DFT results

BaCa2EuSb2O (space group I4mm) by r2SCAN+rVV10 → saturation magnetic polarisation Js 0.41 T, degree of spin polarisation at the Fermi energy 88 %
RbU(SO4)2 (space group P63/mmc) by r2SCAN+U → saturation magnetic polarisation Js 0.20 T
Sn7Mn5 (space group I4mm) by r2SCAN → saturation magnetic polarisation Js 0.50 T, degree of spin polarisation at the Fermi energy -17 %
Sn2InNi8 (space group Immm) by r2SCAN → saturation magnetic polarisation Js 0.033 T, degree of spin polarisation at the Fermi energy -18 %
Sr4Ce3PuN8 (space group R-3m) by r2SCAN → saturation magnetic polarisation Js 0.17 T
Ti5MnRu6 (space group Immm) by r2SCAN → saturation magnetic polarisation Js 0.26 T, degree of spin polarisation at the Fermi energy 56 %
TaMnSr2O6 (space group C2/m) by r2SCAN+U → saturation magnetic polarisation Js 0.00 T, min(E_non-FM) − EFM -7 meV per magnetic atom
InCo5La12 (space group Immm) by r2SCAN → saturation magnetic polarisation Js 0.015 T, degree of spin polarisation at the Fermi energy 3 %
AlIn3La3 (space group C2/m) by r2SCAN → saturation magnetic polarisation Js 0.070 T, degree of spin polarisation at the Fermi energy 51 %
NiMn2Fe3P6O24 (space group P1) by r2SCAN+U → saturation magnetic polarisation Js 0.38 T
RuCdAc2O6 (space group P21/c) by r2SCAN → saturation magnetic polarisation Js 0.16 T
La4IrAsTe2 (space group P2/m) by r2SCAN+rVV10 → saturation magnetic polarisation Js 0.024 T, degree of spin polarisation at the Fermi energy 14 %